Calculated properties

Within r²SCAN + spin-orbit coupling, conduction-band electrons in orthorhombic zinc monoarsenide (space group Pbca) (remark: The undoped crystal's own electrons and holes change the coefficient by 10 μV/K or more up to 10¹⁸ per cm³ at 600 K and up to 10¹⁹ at 900 K, and the second set's often at heavier doping and lower temperature too. Those values hang on the gap, and on giving electrons and holes the same relaxation time. r2SCAN usually makes a gap too narrow. HSE06 gives these bands a gap of 0.90 eV) is found to have a Seebeck coefficient S at T = 900 K and doping concentration 1e+18 cm⁻³ of -250 μV/K, a Seebeck coefficient S at T = 900 K and doping concentration 1e+19 cm⁻³ of -403 μV/K, a Seebeck coefficient S at T = 900 K and doping concentration 1e+20 cm⁻³ of -233 μV/K and a Seebeck coefficient S at T = 900 K and doping concentration 1e+21 cm⁻³ of -92 μV/K.
Within r²SCAN + spin-orbit coupling, holes in tetragonal barium ditelluride (space group I4/mcm) (remark: The undoped crystal's own electrons and holes change the coefficient by 10 μV/K or more up to 10¹⁸ per cm³ at 600 K and up to 10¹⁹ at 900 K, and the second set's often at heavier doping and lower temperature too. Those values hang on the gap, and on giving electrons and holes the same relaxation time. r2SCAN usually makes a gap too narrow. HSE06 gives these bands a gap of 1.06 eV) is found to have a Seebeck coefficient S at room temperature and doping concentration 1e+18 cm⁻³ of 417 μV/K, a Seebeck coefficient S at room temperature and doping concentration 1e+19 cm⁻³ of 226 μV/K, a Seebeck coefficient S at room temperature and doping concentration 1e+20 cm⁻³ of 78 μV/K and a Seebeck coefficient S at room temperature and doping concentration 1e+21 cm⁻³ of 25 μV/K.